Calculated properties

* CaSeO4 [Cmce], holes: r²SCAN with spin–orbit coupling Seebeck coefficient (1e+18 cm⁻³ doping, 900 K) 837 μV K⁻¹, Seebeck coefficient (1e+19 cm⁻³ doping, 900 K) 638 μV K⁻¹, Seebeck coefficient (1e+20 cm⁻³ doping, 900 K) 440 μV K⁻¹, Seebeck coefficient (1e+21 cm⁻³ doping, 900 K) 244 μV K⁻¹
* cubic Ca6Ge2NF [Fm-3m, no. 225], electrons: r²SCAN with spin–orbit coupling (remark: The undoped crystal's own electrons and holes change the coefficient by 10 μV/K or more up to 10¹⁸ per cm³ at 600 K and up to 10¹⁹ at 900 K, and the second set's often at heavier doping and lower temperature too. Those values hang on the gap, and on giving electrons and holes the same relaxation time. r2SCAN usually makes a gap too narrow. HSE06 gives these bands a gap of 0.66 eV) Seebeck coefficient (1e+18 cm⁻³ doping, 900 K) -24 μV K⁻¹, Seebeck coefficient (1e+19 cm⁻³ doping, 900 K) -255 μV K⁻¹, Seebeck coefficient (1e+20 cm⁻³ doping, 900 K) -163 μV K⁻¹, Seebeck coefficient (1e+21 cm⁻³ doping, 900 K) -64 μV K⁻¹
* InAsF6 [R-3], electrons: r²SCAN with spin–orbit coupling Seebeck coefficient (1e+18 cm⁻³ doping, 900 K) -715 μV K⁻¹, Seebeck coefficient (1e+19 cm⁻³ doping, 900 K) -516 μV K⁻¹, Seebeck coefficient (1e+20 cm⁻³ doping, 900 K) -320 μV K⁻¹, Seebeck coefficient (1e+21 cm⁻³ doping, 900 K) -142 μV K⁻¹
* monoclinic Y4N2Te2S [C2/m, no. 12], electrons: r²SCAN with spin–orbit coupling (remark: The undoped crystal's own electrons and holes change the coefficient by 10 μV/K or more up to 10¹⁸ per cm³ at 900 K, and the second set's often at heavier doping and lower temperature too. Those values hang on the gap, and on giving electrons and holes the same relaxation time. r2SCAN usually makes a gap too narrow. HSE06 gives these bands a gap of 1.51 eV) Seebeck coefficient (1e+18 cm⁻³ doping, 900 K) -623 μV K⁻¹, Seebeck coefficient (1e+19 cm⁻³ doping, 900 K) -474 μV K⁻¹, Seebeck coefficient (1e+20 cm⁻³ doping, 900 K) -277 μV K⁻¹, Seebeck coefficient (1e+21 cm⁻³ doping, 900 K) -84 μV K⁻¹
* rhombohedral CdSnF6 (cadmium tin fluoride) [R-3, no. 148], holes: HSE06 with spin–orbit coupling Seebeck coefficient (1e+18 cm⁻³ doping, 900 K) 867 μV K⁻¹, Seebeck coefficient (1e+19 cm⁻³ doping, 900 K) 668 μV K⁻¹, Seebeck coefficient (1e+20 cm⁻³ doping, 900 K) 470 μV K⁻¹, Seebeck coefficient (1e+21 cm⁻³ doping, 900 K) 271 μV K⁻¹
* trigonal Ba3Hf2TiO9 (barium hafnium titanium oxide) [P-3m1, no. 164], electrons: HSE06 with spin–orbit coupling Seebeck coefficient (1e+18 cm⁻³ doping, 900 K) -751 μV K⁻¹, Seebeck coefficient (1e+19 cm⁻³ doping, 900 K) -553 μV K⁻¹, Seebeck coefficient (1e+20 cm⁻³ doping, 900 K) -356 μV K⁻¹, Seebeck coefficient (1e+21 cm⁻³ doping, 900 K) -170 μV K⁻¹
* monoclinic SnNS [P2_1/c, no. 14], holes: r²SCAN with spin–orbit coupling Seebeck coefficient (1e+18 cm⁻³ doping, 900 K) 678 μV K⁻¹, Seebeck coefficient (1e+19 cm⁻³ doping, 900 K) 480 μV K⁻¹, Seebeck coefficient (1e+20 cm⁻³ doping, 900 K) 285 μV K⁻¹, Seebeck coefficient (1e+21 cm⁻³ doping, 900 K) 117 μV K⁻¹
* hexagonal Y2O2(CN2) [P6_3/mmc, no. 194], holes: r²SCAN with spin–orbit coupling Seebeck coefficient (1e+18 cm⁻³ doping, 900 K) 834 μV K⁻¹, Seebeck coefficient (1e+19 cm⁻³ doping, 900 K) 636 μV K⁻¹, Seebeck coefficient (1e+20 cm⁻³ doping, 900 K) 438 μV K⁻¹, Seebeck coefficient (1e+21 cm⁻³ doping, 900 K) 240 μV K⁻¹
* orthorhombic BaY2ZnO5 (barium yttrium zinc oxide) [Pnma, no. 62], electrons: r²SCAN with spin–orbit coupling Seebeck coefficient (1e+18 cm⁻³ doping, 900 K) -690 μV K⁻¹, Seebeck coefficient (1e+19 cm⁻³ doping, 900 K) -492 μV K⁻¹, Seebeck coefficient (1e+20 cm⁻³ doping, 900 K) -295 μV K⁻¹, Seebeck coefficient (1e+21 cm⁻³ doping, 900 K) -107 μV K⁻¹
* monoclinic SnC2O4 [C2/c, no. 15], electrons: r²SCAN with spin–orbit coupling (remark: The electrons are so heavy that they may hop rather than move in bands, which the calculation assumes) Seebeck coefficient (1e+18 cm⁻³ doping, 900 K) -829 μV K⁻¹, Seebeck coefficient (1e+19 cm⁻³ doping, 900 K) -630 μV K⁻¹, Seebeck coefficient (1e+20 cm⁻³ doping, 900 K) -432 μV K⁻¹, Seebeck coefficient (1e+21 cm⁻³ doping, 900 K) -232 μV K⁻¹
* orthorhombic LaI3 (lanthanum iodide) [Cmcm, no. 63], electrons: r²SCAN with spin–orbit coupling Seebeck coefficient (1e+18 cm⁻³ doping, 900 K) -692 μV K⁻¹, Seebeck coefficient (1e+19 cm⁻³ doping, 900 K) -494 μV K⁻¹, Seebeck coefficient (1e+20 cm⁻³ doping, 900 K) -298 μV K⁻¹, Seebeck coefficient (1e+21 cm⁻³ doping, 900 K) -116 μV K⁻¹
* tetragonal RbCuC2 (rubidium copper carbide) [P4_2/mmc, no. 131], holes: r²SCAN with spin–orbit coupling Seebeck coefficient (1e+18 cm⁻³ doping, 900 K) 841 μV K⁻¹, Seebeck coefficient (1e+19 cm⁻³ doping, 900 K) 643 μV K⁻¹, Seebeck coefficient (1e+20 cm⁻³ doping, 900 K) 444 μV K⁻¹, Seebeck coefficient (1e+21 cm⁻³ doping, 900 K) 245 μV K⁻¹
* trigonal MoNiP8 (molybdenum nickel phosphide) [P-31c, no. 163], holes: r²SCAN with spin–orbit coupling (remark: The undoped crystal's own electrons and holes change the coefficient by 10 μV/K or more up to 10²¹ per cm³ at 300 K, up to 10²¹ at 600 K and up to 10²¹ at 900 K, and the second set's often at heavier doping and lower temperature too. Those values hang on the overlap, and on giving electrons and holes the same relaxation time. r2SCAN can close a real gap. HSE06 gives these bands no gap) Seebeck coefficient (1e+18 cm⁻³ doping, 900 K) 15 μV K⁻¹, Seebeck coefficient (1e+19 cm⁻³ doping, 900 K) 15 μV K⁻¹, Seebeck coefficient (1e+20 cm⁻³ doping, 900 K) 20 μV K⁻¹, Seebeck coefficient (1e+21 cm⁻³ doping, 900 K) 56 μV K⁻¹
* orthorhombic Ag2HgSiSe2S2 [Fmm2, no. 42], electrons: r²SCAN with spin–orbit coupling (remark: The undoped crystal's own electrons and holes change the coefficient by 10 μV/K or more up to 10¹⁸ per cm³ at 600 K and up to 10¹⁹ at 900 K, and the second set's often at heavier doping and lower temperature too. Those values hang on the gap, and on giving electrons and holes the same relaxation time. r2SCAN usually makes a gap too narrow. HSE06 gives these bands a gap of 1.08 eV) Seebeck coefficient (1e+18 cm⁻³ doping, 900 K) -213 μV K⁻¹, Seebeck coefficient (1e+19 cm⁻³ doping, 900 K) -212 μV K⁻¹, Seebeck coefficient (1e+20 cm⁻³ doping, 900 K) -112 μV K⁻¹
* LaYO3 [P21/m], electrons: r²SCAN with spin–orbit coupling Seebeck coefficient (1e+18 cm⁻³ doping, 900 K) -584 μV K⁻¹, Seebeck coefficient (1e+19 cm⁻³ doping, 900 K) -387 μV K⁻¹, Seebeck coefficient (1e+20 cm⁻³ doping, 900 K) -198 μV K⁻¹, Seebeck coefficient (1e+21 cm⁻³ doping, 900 K) -58 μV K⁻¹
* Ca3W2N6 [I4/mmm], electrons: HSE06 with spin–orbit coupling Seebeck coefficient (1e+18 cm⁻³ doping, 900 K) -3 μV K⁻¹, Seebeck coefficient (1e+19 cm⁻³ doping, 900 K) -3 μV K⁻¹, Seebeck coefficient (1e+20 cm⁻³ doping, 900 K) -4 μV K⁻¹, Seebeck coefficient (1e+21 cm⁻³ doping, 900 K) -17 μV K⁻¹
* orthorhombic CaMg2WN4 (calcium magnesium tungsten nitride) [Pmn2_1, no. 31], electrons: HSE06 with spin–orbit coupling Seebeck coefficient (1e+18 cm⁻³ doping, 900 K) -690 μV K⁻¹, Seebeck coefficient (1e+19 cm⁻³ doping, 900 K) -492 μV K⁻¹, Seebeck coefficient (1e+20 cm⁻³ doping, 900 K) -300 μV K⁻¹, Seebeck coefficient (1e+21 cm⁻³ doping, 900 K) -147 μV K⁻¹
* ScSnNbO6 [P42nm], holes: r²SCAN with spin–orbit coupling Seebeck coefficient (1e+18 cm⁻³ doping, 900 K) 714 μV K⁻¹, Seebeck coefficient (1e+19 cm⁻³ doping, 900 K) 516 μV K⁻¹, Seebeck coefficient (1e+20 cm⁻³ doping, 900 K) 320 μV K⁻¹, Seebeck coefficient (1e+21 cm⁻³ doping, 900 K) 140 μV K⁻¹
* orthorhombic Sr(ClO3)2 [Fdd2, no. 43], electrons: HSE06 with spin–orbit coupling Seebeck coefficient (1e+18 cm⁻³ doping, 900 K) -780 μV K⁻¹, Seebeck coefficient (1e+19 cm⁻³ doping, 900 K) -582 μV K⁻¹, Seebeck coefficient (1e+20 cm⁻³ doping, 900 K) -384 μV K⁻¹, Seebeck coefficient (1e+21 cm⁻³ doping, 900 K) -189 μV K⁻¹
* cubic Sr2RuH6 (strontium ruthenium hydride) [Fm-3m, no. 225], electrons: r²SCAN with spin–orbit coupling Seebeck coefficient (1e+18 cm⁻³ doping, 900 K) -700 μV K⁻¹, Seebeck coefficient (1e+19 cm⁻³ doping, 900 K) -502 μV K⁻¹, Seebeck coefficient (1e+20 cm⁻³ doping, 900 K) -306 μV K⁻¹, Seebeck coefficient (1e+21 cm⁻³ doping, 900 K) -132 μV K⁻¹
* orthorhombic Sr2ZnS3 (strontium zinc sulfide) [Pnma, no. 62], holes: HSE06 with spin–orbit coupling Seebeck coefficient (1e+18 cm⁻³ doping, 900 K) 720 μV K⁻¹, Seebeck coefficient (1e+19 cm⁻³ doping, 900 K) 522 μV K⁻¹, Seebeck coefficient (1e+20 cm⁻³ doping, 900 K) 326 μV K⁻¹, Seebeck coefficient (1e+21 cm⁻³ doping, 900 K) 145 μV K⁻¹
* half-Heusler TaRuSb, electrons: r²SCAN with spin–orbit coupling (remark: The undoped crystal's own electrons and holes change the coefficient by 10 μV/K or more up to 10¹⁸ per cm³ at 900 K, and the second set's often at heavier doping and lower temperature too. Those values hang on the gap, and on giving electrons and holes the same relaxation time. HSE06 gives these bands a gap of 1.27 eV) Seebeck coefficient (1e+18 cm⁻³ doping, 900 K) -350 μV K⁻¹, Seebeck coefficient (1e+19 cm⁻³ doping, 900 K) -405 μV K⁻¹, Seebeck coefficient (1e+20 cm⁻³ doping, 900 K) -226 μV K⁻¹, Seebeck coefficient (1e+21 cm⁻³ doping, 900 K) -108 μV K⁻¹
* trigonal Bi2Ge2S5 [P-3m1, no. 164], holes: HSE06 with spin–orbit coupling Seebeck coefficient (1e+18 cm⁻³ doping, 900 K) 120 μV K⁻¹, Seebeck coefficient (1e+19 cm⁻³ doping, 900 K) 429 μV K⁻¹, Seebeck coefficient (1e+20 cm⁻³ doping, 900 K) 316 μV K⁻¹, Seebeck coefficient (1e+21 cm⁻³ doping, 900 K) 131 μV K⁻¹
* orthorhombic CaAgAsO4 [Cmcm, no. 63], holes: HSE06 with spin–orbit coupling Seebeck coefficient (1e+18 cm⁻³ doping, 900 K) 804 μV K⁻¹, Seebeck coefficient (1e+19 cm⁻³ doping, 900 K) 606 μV K⁻¹, Seebeck coefficient (1e+20 cm⁻³ doping, 900 K) 408 μV K⁻¹, Seebeck coefficient (1e+21 cm⁻³ doping, 900 K) 211 μV K⁻¹
* TiS3 [Cmcm], electrons: r²SCAN with spin–orbit coupling (remark: The undoped crystal's own electrons and holes change the coefficient by 10 μV/K or more up to 10¹⁹ per cm³ at 600 K and up to 10²⁰ at 900 K, and the second set's often at heavier doping and lower temperature too. Those values, of which some even have their sign reversed, hang on the gap, and on giving electrons and holes the same relaxation time. r2SCAN usually makes a gap too narrow. HSE06 gives these bands a gap of 1.00 eV) Seebeck coefficient (1e+19 cm⁻³ doping, 900 K) -126 μV K⁻¹, Seebeck coefficient (1e+20 cm⁻³ doping, 900 K) -264 μV K⁻¹, Seebeck coefficient (1e+21 cm⁻³ doping, 900 K) -118 μV K⁻¹
* orthorhombic K2AgVS4 (potassium silver vanadium sulfide) [Fddd, no. 70], holes: HSE06 with spin–orbit coupling Seebeck coefficient (1e+18 cm⁻³ doping, 900 K) 739 μV K⁻¹, Seebeck coefficient (1e+19 cm⁻³ doping, 900 K) 541 μV K⁻¹, Seebeck coefficient (1e+20 cm⁻³ doping, 900 K) 344 μV K⁻¹, Seebeck coefficient (1e+21 cm⁻³ doping, 900 K) 164 μV K⁻¹
* monoclinic BiMgO3 (bismuth magnesium oxide) [P2_1/c, no. 14], electrons: r²SCAN with spin–orbit coupling Seebeck coefficient (1e+18 cm⁻³ doping, 900 K) -746 μV K⁻¹, Seebeck coefficient (1e+19 cm⁻³ doping, 900 K) -549 μV K⁻¹, Seebeck coefficient (1e+20 cm⁻³ doping, 900 K) -355 μV K⁻¹, Seebeck coefficient (1e+21 cm⁻³ doping, 900 K) -183 μV K⁻¹
* monoclinic ordered Zr0.5Ti0.5Se2 [P2/m, no. 10], holes: r²SCAN with spin–orbit coupling (remark: The undoped crystal's own electrons and holes change the coefficient by 10 μV/K or more up to 10¹⁹ per cm³ at 300 K, up to 10²⁰ at 600 K and up to 10²⁰ at 900 K, and the second set's often at heavier doping and lower temperature too. Those values hang on the overlap, and on giving electrons and holes the same relaxation time. r2SCAN can close a real gap. HSE06 gives these bands a gap of 0.23 eV) Seebeck coefficient (1e+18 cm⁻³ doping, 900 K) 23 μV K⁻¹, Seebeck coefficient (1e+19 cm⁻³ doping, 900 K) 26 μV K⁻¹, Seebeck coefficient (1e+20 cm⁻³ doping, 900 K) 57 μV K⁻¹, Seebeck coefficient (1e+21 cm⁻³ doping, 900 K) 81 μV K⁻¹
* rhombohedral ordered Mg0.2Cd0.8S [R3m, no. 160], electrons: r²SCAN with spin–orbit coupling Seebeck coefficient (1e+18 cm⁻³ doping, 900 K) -426 μV K⁻¹, Seebeck coefficient (1e+19 cm⁻³ doping, 900 K) -234 μV K⁻¹, Seebeck coefficient (1e+20 cm⁻³ doping, 900 K) -80 μV K⁻¹
* SrCa5S6 [C2/m], holes: r²SCAN with spin–orbit coupling Seebeck coefficient (1e+18 cm⁻³ doping, 900 K) 713 μV K⁻¹, Seebeck coefficient (1e+19 cm⁻³ doping, 900 K) 515 μV K⁻¹, Seebeck coefficient (1e+20 cm⁻³ doping, 900 K) 321 μV K⁻¹, Seebeck coefficient (1e+21 cm⁻³ doping, 900 K) 148 μV K⁻¹
* chalcopyrite CuGaS2, holes: r²SCAN with spin–orbit coupling Seebeck coefficient (1e+18 cm⁻³ doping, 900 K) 750 μV K⁻¹, Seebeck coefficient (1e+19 cm⁻³ doping, 900 K) 557 μV K⁻¹, Seebeck coefficient (1e+20 cm⁻³ doping, 900 K) 362 μV K⁻¹, Seebeck coefficient (1e+21 cm⁻³ doping, 900 K) 185 μV K⁻¹
* monoclinic NaPb2IO6 [P2_1/c, no. 14], electrons: r²SCAN with spin–orbit coupling Seebeck coefficient (1e+18 cm⁻³ doping, 900 K) -708 μV K⁻¹, Seebeck coefficient (1e+19 cm⁻³ doping, 900 K) -510 μV K⁻¹, Seebeck coefficient (1e+20 cm⁻³ doping, 900 K) -316 μV K⁻¹, Seebeck coefficient (1e+21 cm⁻³ doping, 900 K) -149 μV K⁻¹